Simulation summary

Cl9 Li1 Mn2 Rb3 in #164 / r²SCAN / T_C: 267 K / mean-field critical temperature: 485 K / Θ_CW: 485 K / bandwidth of spin-wave excitations: 96 meV
Nb1 Ni6 Zn1 in #123 / r²SCAN / T_C: 45 K / mean-field critical temperature: 54 K / Θ_CW: 54 K / bandwidth of spin-wave excitations: 92 meV
Fr2CrI4 in I4/mmm / r²SCAN / T_C: 320 K / mean-field critical temperature: 671 K / Θ_CW: 671 K / bandwidth of spin-wave excitations: 169 meV
KScVCl6 in P-31c / r²SCAN+U+rVV10 / T_C: 0.89 K / mean-field critical temperature: 1.8 K / Θ_CW: 1.8 K / bandwidth of spin-wave excitations: 0.47 meV
Br12 Os1 Sr1 Y6 in #148 / r²SCAN / T_C: 39 K / mean-field critical temperature: 177 K / Θ_CW: 170 K / bandwidth of spin-wave excitations: 336 meV
Cr2 Ge1 O8 Sn1 in #12 / r²SCAN+U / T_C: 109 K / mean-field critical temperature: 225 K / Θ_CW: 225 K / bandwidth of spin-wave excitations: 111 meV / spin stiffness D: 79 meV Å² / A_exch: 1.0 pJ/m
GdMoO4Br in P-1 / r²SCAN / T_C: 0.66 K / mean-field critical temperature: 1.6 K / Θ_CW: -1.0 K / bandwidth of spin-wave excitations: 0.19 meV
CrC3N3H6S6 in R-3 / r²SCAN+rVV10 / T_C: 1.0 K / mean-field critical temperature: 1.5 K / Θ_CW: 1.5 K / bandwidth of spin-wave excitations: 0.59 meV
O7 Rh2 Sr3 in #139 / r²SCAN / T_C: 288 K / mean-field critical temperature: 617 K / Θ_CW: 617 K / bandwidth of spin-wave excitations: 686 meV
Hf1 Mn4 Ti3 in #123 / r²SCAN / T_C: 1230 K / mean-field critical temperature: 1660 K / bandwidth of spin-wave excitations: 816 meV
La8Sn5S in I-4 / r²SCAN / T_C: 48 K / mean-field critical temperature: 54 K / Θ_CW: 54 K / bandwidth of spin-wave excitations: 200 meV